Computed values

C28H16Cd2N4O8 (#2) by r²SCAN+rVV10 shifted to the HSE06 gap => static refractive index n(0) 1.85, ion-clamped dielectric constant 3.43, n(589 nm) 1.92, long-wavelength birefringence 0.463, birefringence at a wavelength of 589 nm 0.558, Abbe number Vd 15
ScHfSb (I4/mmm) by r²SCAN => mass per unit volume 8.42 g/cm³, decomposition energy (negative if stable) 33 meV/atom, cohesive energy of the solid 5.05 eV per atom, total DOS at the Fermi energy 0.92 per eV per atom
WNi7 (#187), -3% uniaxial deformation along [1-100] by SOGGA11 => computed VBM–CBM gap 0.00 eV
CoAl(110) bonded to anatase-structured TiO2(001) by r²SCAN+rVV10 (remark: this method failed its lab check) => interfacial cleavage energy 1.35 J/m², work of adhesion (capped at twice the metal surface energy) 1.35 J/m², wetting angle θ 120 deg
BaZn3Al2 (#63) by r²SCAN => cell volume per atom 20.5 Å^3/atom
Rh(111) contact to 1L MoS2 by r²SCAN+rVV10 with HSE06 band edges (remark: this method failed a lab check: a barrier's change between two contacts, against spectra) => n-type barrier height 0.869 eV, p-type barrier height 1.208 eV
La3Se2SF3 (#155) by PBEsol => single-crystal elastic constant C13 35.59 GPa, single-crystal elastic constant C33 143.7 GPa, single-crystal elastic constant C44 37.51 GPa, ν_VRH 0.294, longitudinal sound speed in the polycrystalline material 4.935 km/s, polycrystalline shear wave velocity 2.667 km/s
(11-22) Pd2BiPo surface (#187), another termination by r²SCAN+rVV10 => surface formation energy 1.02 J/m²